{"compound": "C₁₆H₁₁F₃O", "space_group": "P1̄, No. 2", "method": "HSE", "calculated minimum direct band gap [eV]": 3.35, "calculated Eg^SOC [eV]": 3.35}
{"compound": "CuBiS₃", "space_group": "Pnma, No. 62", "method": "r²SCAN", "calculated minimum direct band gap [eV]": 0.70, "calculated Eg^SOC [eV]": 0.20}
{"compound": "CdAlRhS4", "space_group": "P4122", "method": "HSE", "calculated minimum direct band gap [eV]": 2.95, "calculated Eg^SOC [eV]": 2.63}
{"compound": "PuAgCsS₃", "space_group": "Cmcm, No. 63", "method": "r²SCAN+rVV10", "calculated minimum direct band gap [eV]": 0.57, "calculated Eg^SOC [eV]": 0.27}